Simulation summary

r2SCAN run on Hf2Ni3Si (P63/mmc) finished: unit-cell volume = 164.2 Å³, number of formula units Z = 2
PBEsol run on CdZnW2O8 (P2) finished: conventional cell volume = 140.9 Å³, number of atoms in the cell = 12
PBEsol run on Al5P3As2 (Cm) finished: volume of the conventional unit cell (20 atoms) = 429.2 Å³
TM run on Zr5TiSn2 (I4/mmm) finished: unit-cell volume (16 atoms) = 339.0 Å³, volume per atom = 21.18 Å³